First-principles data

* monoclinic bismuth diselenide in C2/m: DFT-HSE06 calculated E_g^dir 1.30 eV
* 1L InSe in contact with NiSi₂(111): r2SCAN+rVV10 work of adhesion W_adh for rigid separation 0.295 J m-2, out-of-plane spacing between the 2D layer and the electrode 3.133 angstrom, contact work function 4.713 eV, vacuum-level shift ΔE_vac upon sheet adsorption -0.132 eV
* triclinic F6 O2 Rh1 in P1̄, at 8 GPa: MACE-MPA-0+D3(BJ) (machine-learned potential) min. optical phonon freq. at Γ (imag. as negative) 77.38 cm⁻¹
* monoclinic Br7 Cs3 Nb1 in Cm: r2SCAN+rVV10 formation energy relative to the convex hull 91 meV/atom, cohesive energy per atom 3.36 eV atom⁻¹, theoretical density 4.05 g/cm3
* monoclinic S2 Se1 Sr6 Te3 in C2/m, at 300 K: r2SCAN+rVV10 lattice heat conductivity 4.4 W m-1 K-1, monoisotopic lattice thermal conductivity 4.5 W m-1 K-1, lattice thermal conductivity at a grain size of 100 nm 2.8 W m-1 K-1, thermal diffusivity of the lattice 3.6 mm²/s, isochoric volumetric heat capacity 1.24 MJ/(m³ K), anharmonic phonon linewidth as a percentage of phonon frequency (weighted by heat capacity) 1.2
* non-crystalline C:H (47 at.% H, mass density 1.715 g cm⁻³): r2SCAN+rVV10 (remark: a learned potential made the glass) Cahill–Pohl κ_min at room temperature 1.8 W m-1 K-1, Cahill-Pohl lower limit to the thermal conductivity at high T 2.8 W m-1 K-1, longitudinal sound velocity 8.46 km/s, transverse speed of sound 4.52 km/s
* tetragonal Ca10 F1 Ge6 in I4̄2m: DFT-r2SCAN ⟨V_Bader⟩(Ca) 15.8 Å³, ⟨V_Bader⟩(Ge) 43.4 Å³, ⟨V_Bader⟩(F) 15.0 Å³
* Ni2In-type MnFeGe in P63/mmc: DFT-r2SCAN n(Ge 4p) per atom summed over filled states 3.3, occupied Ge 4p band center relative to the Fermi level -4.38 eV
* tetragonal Al2 Pd5 Yb1 in I4/mmm: DFT-r2SCAN (remark: 4f levels left out) calculated band gap E_g 0.00 eV
* hexagonal Bi1 Cu1 Mg14 in P6̄m2, Li_Mg defect (next to 12 Mg), 1 in 28: SCAN (remark: doubtful: it includes the strain energy of another functional's geometry) substitution energy E_sub -0.23 eV
* triclinic C₁₀H₈CdClN₃O₂ in P1̄: r2SCAN+rVV10 elastic stiffness constant C44 2.8 GPa, elastic stiffness constant C55 5.2 GPa, elastic stiffness constant C66 5.5 GPa, elastic stiffness constant C14 -0.9 GPa, elastic stiffness constant C15 -2.7 GPa, elastic stiffness constant C16 2.7 GPa
* rock-salt lead selenide: HSE06 + spin-orbit coupling ratio of electrical conductivity to relaxation time at room temperature without doping 0.077 ×10¹⁸ per Ω m s, ratio of electrical conductivity to relaxation time at 600 K without doping 0.81 ×10¹⁸ per Ω m s, ratio of electrical conductivity to relaxation time at 900 K without doping 2.4 ×10¹⁸ per Ω m s
* tetragonal Ag2 Ge1 La1 Sn1 in I4mm: AM05 N(E) within ~0.2 eV of E_F 0.240 states/eV per atom
* tetragonal Ni3 Rh1 Si4 Y2 in P4̄m2: DFT-r2SCAN ⟨V_Bader⟩(Y) 14.2 Å³, ⟨V_Bader⟩(Ni) 14.7 Å³, ⟨V_Bader⟩(Rh) 19.4 Å³, ⟨V_Bader⟩(Si) 14.5 Å³
* rhombohedral Pa1 Pb2 S6 Y1 in R3: r2SCAN + spin-orbit coupling valence-band spin splitting 30 meV, spin-splitting energy ΔE (CB) 84 meV
* cubic Al1 Pt1 Ta1 in F4̄3m: DFT-r2SCAN atomization energy per atom with SOC 6.21 eV atom⁻¹
* monoclinic Cu1 F11 Pd1 Zr2 in C2/m: DFT-r2SCAN Fermi-level density of states 0.44 per eV per atom
* triclinic C₃₀H₂₆F₈N₄O₂ in P1̄: r2SCAN+rVV10 E_f -0.32 eV atom⁻¹
* tetragonal Fe2 La3 N6 in I4/mmm: DFT-r2SCAN mean atomic volume 13.4 Å³ per atom
* C9H13N3O in P-1: DFT-HSE06 calculated band gap E_g 4.17 eV
* stibnite (antimony trisulfide): r2SCAN+rVV10 and r2SCAN electron Fröhlich coupling constant 1.45, e⁻ polaron binding energy 36 meV, polaron effective mass m*_p (electron) 0.71 m0, Fröhlich polaron coupling constant for holes 1.41, hole-polaron binding energy E_b 36 meV, m* (hole polaron) 0.85 m0
* hexagonal La1 Ni2 Pt3 in P6/mmm: DFT-r2SCAN volume-specific absorption cross-section σ_abs/V of a small sphere in H₂O (400–700 nm) 15 μm²/μm³, volume-specific absorption cross-section σ_abs/V of a small sphere in H₂O (700–1350 nm) 3.6 μm²/μm³
* monoclinic chromium metaphosphate in P2₁/c: r2SCAN+U formation energy relative to the convex hull 0.0 meV/atom, theoretical density 2.50 g/cm3
* NbMoMn4 in F-43m: DFT-r2SCAN Im ε_inter at ħω = 3 eV 24, Im ε_inter at ħω = 5 eV 11
* monoclinic Ba1 Mn1 O8 S2 in C2/m: r2SCAN+U T_ord (mean field) 6.5 K, Weiss temperature -7.4 K
* hexagonal Al1 Hf1 Pd1 in P6̄2m: DFT-r2SCAN Fermi-level density of states 0.25 per eV per atom
* rhombohedral Ba2 Ga1 Pd6 Sb1 in R3̄m: DFT-r2SCAN average QTAIM charge of Ba 1.36 e, average QTAIM charge of Pd -0.55 e, average QTAIM charge of Ga 0.47 e, average QTAIM charge of Sb 0.09 e
* Rb3Bi3Te2SSe3 in Cm: DFT-PBEsol (remark: without LO-TO splitting) ω_max(Γ) 192 cm⁻¹
* tetragonal tantalum phosphide in I4₁md, temperature: 300: DFT-r2SCAN fractional four-phonon contribution to the inverse lifetime of heat-carrying phonons at room temperature from Boltzmann transport theory at the r2SCAN level 23.7 %, r2SCAN BTE mean free path Λ_50 at 50% thermal conductivity accumulation at room temperature 582.6 nm
* cubic Cs2 H6 In1 Na1 in Fm3̄m: DFT-r2SCAN Pugh's ratio B/G 1.38, longitudinal acoustic velocity 3.43 km/s, transverse elastic wave velocity v_t 2.08 km/s, mean sound velocity v_m 2.30 km/s, Debye temperature T_D 265 K, minimum phonon thermal conductivity 0.63 W m-1 K-1
* PbSnCl4 in P21/c: r2SCAN+rVV10 formation energy relative to the convex hull 56 meV/atom, cohesive energy per atom 3.25 eV atom⁻¹, theoretical density 4.51 g/cm3, formation energy with SOC -1.227 eV atom⁻¹
* hexagonal C1 Ga7 in P6₃/mmc: DFT-r2SCAN theoretical density 5.97 g/cm3, energy relative to competing phases 277 meV/atom, cohesive energy per atom 3.16 eV atom⁻¹, DOS at the Fermi level 0.29 per eV per atom